Simulation summary

Crystal; Symmetry; Functional; Remark; Result
pyrochlore-type La2Zr2O7; -; rev-vdW-DF2; -; volume of the unit cell (88 atoms) 1262 Å³
Co2B3; P6_3/mmc; MS-B86bl; -; "volume of the unit cell 79.43 Å³; number of atoms in the cell 10"
Ti8Ta; I4/mmm; r²SCAN; -; "volume of the unit cell (18 atoms) 313.9 Å³; volume per atom 17.44 Å³"
Fe3Au2; P4/mmm; MACE-MPA-0 (machine-learned potential); -; "volume of the unit cell 145.6 Å³; number of formula units Z 2; volume per atom 14.56 Å³"
In3Ag2Co2Sb3; P3m1; AM05; -; "volume of the unit cell 206.6 Å³; number of atoms in the cell 10; volume per atom 20.66 Å³"
YSO; Cmce; r2SCAN+rVV10; -; "volume of the unit cell 394.1 Å³; number of atoms in the cell 24; volume per atom 16.42 Å³"
Hf8In; I4/mmm; PBEsol; -; "volume of the unit cell 385.5 Å³; number of atoms in the cell 18"
Sb2RuTiO6; C2/m; PBEsol; -; "volume of the unit cell 247.8 Å³; number of atoms in the cell 20"
SiGe; P2/c; PET-OMat-S (machine-learned potential); -; "volume of the unit cell 69.63 Å³; number of formula units Z 2"
Au5In2Bi2; P-3m1; r²SCAN; doubtful: it relaxed to a cell whose proportions differ from the given one's by over 8%; "volume of the unit cell 212.0 Å³; number of atoms in the cell 9"
TiO2(B); -; rigid-ion Morse (force field); doubtful: it relaxed to a cell whose proportions differ from the given one's by over 8%; "volume of the unit cell 294.1 Å³; number of formula units Z 8"
BiSbS3; R3m; LDA; -; "volume of the unit cell (hexagonal axes, 15 atoms) 353.7 Å³; volume per atom 23.58 Å³"
alpha-CsReO4; -; r²SCAN; -; "volume of the unit cell 515.5 Å³; number of formula units Z 4; volume per atom 21.48 Å³"
Ag2PbPBr; Cmmm; PBE; -; "volume of the unit cell (10 atoms) 259.7 Å³; volume per atom 25.97 Å³"
γ'-MoC; P63/mmc; LDA; -; volume of the unit cell (Z = 4) 80.95 Å³
C22H12S2; P2_1; SevenNet-0+D3(BJ) (machine-learned potential); -; "volume of the unit cell 716.1 Å³; number of formula units Z 2"
LiNiSSe; P3m1; PET-OMat-S (machine-learned potential); -; "volume of the unit cell (Z = 1) 62.49 Å³; volume per atom 15.62 Å³"
CuHg2GaSe4; I-42m; r2SCANh; -; volume of the unit cell (16 atoms) 403.9 Å³
Rb2H2S; I4/mmm; PBEsol; -; volume of the unit cell (Z = 2) 225.6 Å³
Ga5P3AsSb; Cm; PET-OMAD-S (machine-learned potential); -; "volume of the unit cell 442.6 Å³; number of formula units Z 2"
spinel Sn3N4; Fd-3m; MACE-MPA-0 (machine-learned potential); -; "volume of the unit cell (56 atoms) 743.1 Å³; volume per atom 13.27 Å³"
YAgSe2; P3m1; LDA; -; "volume of the unit cell 97.90 Å³; number of atoms in the cell 4"
CaPtO3; R-3; r²SCAN; -; "volume of the unit cell (hexagonal axes) 382.2 Å³; number of atoms in the cell 30"
Zr2ScPt3Pd3In3; Imm2; MACE-MPA-0 (machine-learned potential); -; volume of the unit cell (Z = 2) 437.4 Å³